Computed values

Task: estimate the r2SCAN + SOC result for n-type conduction in pyrochlore Cd2Ta2O7.
Answer: Seebeck coefficient (1e+18 cm⁻³ doping, 300 K) -358 uV/K, Seebeck coefficient (1e+19 cm⁻³ doping, 300 K) -172 uV/K and Seebeck coefficient (1e+20 cm⁻³ doping, 300 K) -50 uV/K

Q: What does r2SCAN+rVV10 give for ordered SrTe0.5Se0.25S0.25 (P2/m)?
A: The avg. Bader vol. (Sr) is 20.0 Å³, the avg. Bader vol. (Te) is 50.3 Å³, the avg. Bader vol. (Se) is 42.3 Å³ and the avg. Bader vol. (S) is 39.1 Å³.

Task: estimate the r2SCAN+rVV10 result for Bi4SeS2 (R-3m).
Answer: Im ε_inter at ħω = 0.5 eV 28, Im ε_inter at ħω = 0.75 eV 24, Im ε_inter at ħω = 1 eV 20, Im ε_inter at ħω = 1.25 eV 17, Im ε_inter at ħω = 1.5 eV 15 and Im ε_inter at ħω = 2 eV 13

Q: What does r2SCAN+U give for MnTi3O8 (P63mc)?
A: The density-of-states mass of conduction electrons is 8.8 m0, the effective density of states in the conduction band at room temperature is 6.5e+20 per cm³, the energy separation to the next conduction band of the same spin is 0.00 eV, the separation between the spin-up and spin-down conduction band minima is 0.41 eV, the hole effective mass is 5.1 m0 and the effective hole mass for density of states calculations is 5.8 m0.

Task: estimate the r2SCAN result for Ti2Fe3Sn (P63/mmc).
Answer: width of the energy range where the principal components of Re ε differ in sign 0.00 eV and average interband contribution to Im(ε) in the 800–2500 nm range 49

Task: estimate the MS1 result for Mo3CAs (Cmcm).
Answer: DOS near EF (about ±0.2 eV) 0.713 states/eV per atom

Q: What does r2SCAN+U give for NiMnCr2O6 (R3) (at T = 600 K)?
A: The median phonon MFP for thermal transport is 41 nm, the median group speed of heat-conducting phonon modes is 4.4 km s⁻¹ and the median phonon lifetime (heat-carrying modes) is 8.1 ps.

Task: estimate the r2SCAN result for an InP3/SiGe(110) Schottky junction.
Answer: interface energy E_int 0.61 J m⁻²

Task: estimate the r2SCAN result for TlBa2PuF8 (I-4m2).
Answer: energy above hull (E_hull) 22 meV per atom, E_coh per atom 5.15 eV per atom and density 6.45 g/cm³

Task: estimate the r2SCAN result for ScZr2Co3 (P4/mmm).
Answer: real permittivity ε′ at 633 nm 11 and imaginary part of the relative permittivity at 633 nm 16

Task: estimate the r2SCAN+rVV10 result for PbThI6 (P-31c).
Answer: stiffness matrix element C11 27.9 GPa, stiffness matrix element C12 12.5 GPa, stiffness matrix element C13 13.9 GPa, stiffness matrix element C33 27.8 GPa, stiffness matrix element C44 11.2 GPa and stiffness matrix element C15 2.4 GPa

Task: estimate the an estimate of Ce³⁺'s light (r2SCAN+U ΔSCF and a learned potential's force constants, scaled to measurement) result for Lu2GeO5 (C2/c).
Answer: estimated photon energy of 5d → 4f emission from trivalent cerium 2.90 eV